DFT results

At the r2SCAN level, strontium silver gallium germanide (SrAg₂GaGe) in I4mm shows a bulk modulus of 66 GPa.

At the r2SCAN level, silver copper sulfide (Ag₃CuS₂) in P1 shows a bulk modulus of 39 GPa.

At the PBEsol level, the W-Rh compound WRh in Pmma shows a bulk modulus of 320 GPa.

At the r2SCAN level, Y3IrIn3Ge2 in P-62m shows a bulk modulus of 92 GPa.

According to r2SCAN, Na2HgGeTe4 in I-42m has a bulk modulus of 22 GPa.

At the r2SCAN level, lanthanum rhodium palladium phosphide (La₂RhPdP₂) in P6̄m2 shows a bulk modulus of 115 GPa.

At the r2SCAN level, calcium ruthenium germanide (Ca₃Ru₂Ge₄) in C2/m shows a bulk modulus of 73 GPa.

According to Stillinger-Weber (force field), Cd₄S₂SeTe in I4̄ has a bulk modulus of 54 GPa.

At the r2SCAN level, the Ca-Ti-Pt-Ga compound CaTiPt₂Ga₂ in P3̄m1 shows a bulk modulus of 99 GPa.

According to PBEsol, Rb₃ClBr₂ in P3̄m1 has a bulk modulus of 15 GPa.

At the r²SCAN+U+rVV10 level, Cr2O(PO4) in C2/c shows a bulk modulus of 166 GPa.

According to r2SCAN, the Sm-Cu-Pb compound SmCuPb in P6₃mc has a bulk modulus of 75 GPa.

According to optB88-vdW, selenium dioxide in Fm3̄m has a bulk modulus of 160 GPa.

At the PBEsol level, yttrium scandium nitride (YScN₂) in I4₁/amd shows a bulk modulus of 188 GPa.

According to r2SCAN, ScPtAlSi in C2/m has a bulk modulus of 144 GPa.

At the r2SCAN level, hafnium aluminum germanide (HfAl₂Ge) in I4/mmm shows a bulk modulus of 118 GPa.

According to r²SCAN+rVV10, Mg₃CdPo₄ in P3̄m1 has a bulk modulus of 46 GPa.

At the r²SCAN+rVV10 level, calcium cerium thorium phosphide (Ca₂CeThP₄) in P2/m shows a bulk modulus of 73 GPa.

At the PET-MAD-S 1.6 (machine-learned potential) level, CuAl2S3Br in Cm shows a bulk modulus of 47 GPa.

According to r²SCAN+rVV10, Sb₂AsSe₂ in C2/m has a bulk modulus of 32 GPa.

According to PET-MAD-S 1.6+D3(BJ) (machine-learned potential), MgCdSi₂As₄ in I4̄ has a bulk modulus of 64 GPa.

At the r²SCAN+rVV10 level, sodium copper zirconium telluride (NaCuZrTe₃) in Pnma shows a bulk modulus of 33 GPa.

At the r2SCAN level, the Ti-Zn-Al compound Ti₅Zn₂Al in I4/mmm shows a bulk modulus of 114 GPa.

At the PBEsol level, tantalum vanadium cobalt antimonide (Ta₅VCoSb) in Pmm2 shows a bulk modulus of 204 GPa.

According to r2SCAN, Li₆Mn₂ON₂S in P4mm has a bulk modulus of 75 GPa.

According to r2SCAN, In₅P₂As₂Sb in Imm2 has a bulk modulus of 58 GPa.

At the r2SCAN level, niobium rhodium germanide (NbRhGe) in Pnma shows a bulk modulus of 221 GPa.

At the r2SCAN level, Sm₄O₄Se₃ in Amm2 shows a bulk modulus of 92 GPa.

According to r2SCAN, the Ca-Ag-In compound CaAg₃In₂ in C2/m has a bulk modulus of 64 GPa.

At the MACE-MPA-0 (machine-learned potential) level, scandium lanthanum ruthenium oxide (ScLaRu₂O₆) in C2/m shows a bulk modulus of 173 GPa.

At the r2SCAN level, Y4FeGa6Ge6 in Im-3m shows a bulk modulus of 81 GPa.

According to r2SCAN, the Ba-Pd-Ag compound Ba₂PdAg in P2₁/m has a bulk modulus of 27 GPa.